Calculated properties

Formula  Symmetry  System  Theory  Result
ordered In0.25Ga1.75O3  P-1, #2  Hg_In  the study of a defect in DD-RSH-CAM (with r2SCAN's lattice and size correction)  defect's donor level by DD-RSH-CAM, below the conduction-band bottom 3.41 eV; defect's acceptor level by DD-RSH-CAM, above the valence-band top 2.26 eV; defect's deepest level by DD-RSH-CAM, from the nearer band edge 2.26 eV
Li5TaO5  C2/m  Ti on Ta's site  the study of a defect in DD-RSH-CAM (with r2SCAN's lattice and size correction)  defect's donor level by DD-RSH-CAM, below the conduction-band bottom 5.13 eV; defect's acceptor level by DD-RSH-CAM, above the valence-band top 2.45 eV; defect's deepest level by DD-RSH-CAM, from the nearer band edge 2.45 eV
zinc-blende ZnS  -  H_i  the study of a defect in DD-RSH-CAM (with r2SCAN's lattice and size correction)  defect's donor level by DD-RSH-CAM, below the conduction-band bottom 1.39 eV; defect's acceptor level by DD-RSH-CAM, above the valence-band top 2.70 eV; defect's deepest level by DD-RSH-CAM, from the nearer band edge 1.39 eV; formation energy of interstitial H⁺ at the valence-band top, from H2 gas, by DD-RSH-CAM 0.01 eV
Ga2SnO4  Ama2, #40  Ni_i  the study of a defect in DD-RSH-CAM (with r2SCAN's lattice and size correction)  defect's donor level by DD-RSH-CAM, below the conduction-band bottom 1.37 eV; defect's acceptor level by DD-RSH-CAM, above the valence-band top 3.84 eV; defect's deepest level by DD-RSH-CAM, from the nearer band edge 1.67 eV
ordered Hg0.2Cd0.8S  R3m, #160  O_i  the study of a defect in DD-RSH-CAM (with r2SCAN+rVV10's lattice and size correction)  defect's donor level by DD-RSH-CAM, below the conduction-band bottom 1.04 eV; defect's deepest level by DD-RSH-CAM, from the nearer band edge 0.98 eV
Cd3ZnSe4  P-43m  interstitial Cd  the study of a defect in DD-RSH-CAM (with r2SCAN+rVV10's lattice and size correction)  defect's donor level by DD-RSH-CAM, below the conduction-band bottom 0.07 eV; defect's deepest level by DD-RSH-CAM, from the nearer band edge 0.07 eV